First-principles data

Compound & Symmetry & System & Method & Remark & Result \\
\hline
Zn$_{2}$Si$_{2}$SbAs$_{3}$ & C2, monoclinic & $\mathrm{C_{As}}$, Wyckoff position 2b at (0, 0.76, 0.5), most favourable chemical potential limit for the defect & r2SCAN with HSE06 band edges & - & formation energy with the Fermi level at midgap 1.68 eV \\
InTe (100)/Ba$_{2}$TiO$_{4}$ (001), fit 2 & - & - & r2SCAN+rVV10 & this method failed a lab check: work of separation & W$_{sep}$ 0.489 J/m^2 \\
Cu$_{2}$CaSnSSe$_{3}$ & Cm, monoclinic & - & PBE0+SOC & - & V/N 25.1 Å3/atom \\
MgAl2Te2Se2 & C2 & - & r2SCAN+rVV10 and r2SCAN & - & electron Fröhlich coupling constant 0.593; conduction-band polaron binding energy 23 meV; polaron effective mass m*$_{p}$ (electron) 0.38 mₑ; mean LO phonon frequency ω$_{LO}$ 38 meV \\
HgZn$_{3}$O$_{4}$ & Pmn2$_{1}$, orthorhombic & - & DFT-r2SCAN & - & modulus of rigidity 29.0 GPa; Young's modulus E 81.1 GPa; lateral contraction ratio ν 0.40; mass density 7.33 g/cm3; bulk modulus of elasticity 134 GPa; universal anisotropy 0.19 \\
amorphous Si50K25P25 oxide & - & - & r2SCAN+rVV10 & a learned potential made the glass & harmonic phonon specific heat at 100 K 0.319 J/g·K; harmonic phonon specific heat at 150 K 0.452 J/g·K; harmonic phonon specific heat at 200 K 0.562 J/g·K; harmonic phonon specific heat at 250 K 0.652 J/g·K; harmonic phonon specific heat at 300 K 0.728 J/g·K; harmonic phonon specific heat at 400 K 0.844 J/g·K \\
MgFe$_{6}$Ge$_{6}$ & P6/mmm, hexagonal & (0001)-oriented surface & DFT-r2SCAN & - & surface energy γ 1.30 J/m^2 \\
NdAuAl & Pnma, orthorhombic & - & DFT-r2SCAN & - & ΔE$_{f}$ -0.82 eV per atom \\
Mg$_{2}$IrPt$_{9}$ & P4/mmm, tetragonal & - & DFT-r2SCAN & - & ΔE$_{f}$ -0.39 eV per atom \\
CuMgP$_{4}$O$_{12}$ & C2/c, monoclinic & - & r2SCAN+U & - & Bader partial charge averaged over Cu sites 1.41 e; Bader partial charge averaged over Mg sites 1.80 e; Bader partial charge averaged over P sites 3.89 e; Bader partial charge averaged over O sites -1.56 e \\
Ca2MgPAs & Cmc21 & +2.4% biaxial strain in the (010) plane & DFT (LDA) & - & computed E$_{g}$ 1.00 eV \\
Na$_{2}$LiCe$_{3}$S$_{6}$ & C2/m, monoclinic & - & PET-OMat-S (machine-learned potential) & - & isotropic aggregate V$_{S}$ 2.451 km/s; elastic Debye temperature θ$_{D}$ 279.7 K \\